We ran DFT-r2SCAN on HfFeRhAl in F-43m and found that its bulk modulus is 176 GPa.
We ran DFT-r2SCAN on a (110) slab of tetragonal Ag₂CuPSe₄ in I-4, #82 (Se-terminated, with AgCu beneath, from the bulk band edges) and found that its surface ionization potential (IP) is 6.01 eV.
We ran DFT-r2SCAN on tetragonal BeAl₂S₄ in I-42m, #121 (calculated at 300 K) and found that its frequency at which the normalised accumulated lattice thermal conductivity for 100 nm crystallites reaches 50% is 108 cm-1 and its frequency at which the normalised accumulated lattice thermal conductivity for 100 nm crystallites reaches 90% is 203 cm-1.
We ran DFT-r2SCAN on Ni2ZnIn2 in P-3m1 and found that its wavelength of the dip in reflectivity is 690 nm and its reflectivity at the dip wavelength is 46 %.